When C$_8$H$_{11}$N$_4$NaO$_8$ (P$\bar{1}$) is calculated with HSE06, the calculated minimum vertical gap between the valence and conduction bands is 3.98 eV and the calculated E$_g$ (with SOC) is 3.89 eV.
When ScTaO4 (Cmc21) is calculated with HSE06, the calculated minimum vertical gap between the valence and conduction bands is 5.21 eV and the calculated E$_g$ (with SOC) is 5.15 eV.
We ran HSE06 on BaLaScO$_4$ (I4mm) and found that its calculated minimum vertical gap between the valence and conduction bands is 4.60 eV and its calculated E$_g$ (with SOC) is 4.42 eV.
When NaBaCr$_2$F$_9$ (P2$_1$/c) is calculated with HSE06, the calculated minimum vertical gap between the valence and conduction bands is 5.61 eV.
We ran r2SCAN+rVV10 on VPS$_4$ (C2/m) and found that its calculated minimum vertical gap between the valence and conduction bands is 0.18 eV.
When AgRu2(P2O7)2 (P-1) is calculated with HSE06, the calculated minimum vertical gap between the valence and conduction bands is 0.22 eV.
When (NH$_4$)$_2$PdBr$_6$ (Fm$\bar{3}$m) is calculated with HSE06, the calculated minimum vertical gap between the valence and conduction bands is 1.20 eV and the calculated E$_g$ (with SOC) is 1.11 eV.
We ran r2SCAN+rVV10 on Mg$_3$Ge$_6$Sb$_8$ (P4$_3$32) and found that its calculated minimum vertical gap between the valence and conduction bands is 0.99 eV and its calculated E$_g$ (with SOC) is 0.76 eV.